Simulation summary

crystal, symmetry, case, functional, remark, maximum zone-center phonon frequency (no LO-TO splitting) [1/cm]
tetragonal Pb3Sn2SeTe4, "I4mm, No. 107", -1.2% uniaxial strain parallel to [100], DFT (r2SCAN), doubtful: the cell may not be fully relaxed; without LO-TO splitting, 137
monoclinic C2H4O2N2, "P2_1/c, No. 14", -, r2SCAN+rVV10, without LO-TO splitting, 3117